Computed values

GaAl3N2As2 [P3m1] by TM => unit cell volume 129.3 Å³, number of formula units Z 1, volume per atom 16.16 Å³